Computed values

We ran r2SCAN meta-GGA on Mg₂Rh₃Bi (P-3m1) and found that its unit cell volume (Z = 1) is 96.00 Å³.
When YAgS₂ (C2/m) is calculated with PET-OMAD-S+D3(BJ) (machine-learned potential), the unit cell volume is 340.2 Å³ and the number of formula units Z is 4.